Computed values

When Hf4MnIr2 [R-3m] is calculated with r2SCAN, the unscreened plasma energy of the conduction electrons is 4.27 eV, the lowest of the three principal unscreened plasma energies is 4.07 eV, the lowest plasmon energy ħω_pl is 13.55 eV, the solar absorptance of an opaque sample is 50 %, the luminous transmittance T_lum for a 10 nm thin film is 23 % and the hyperbolic bandwidth is 0.00 eV.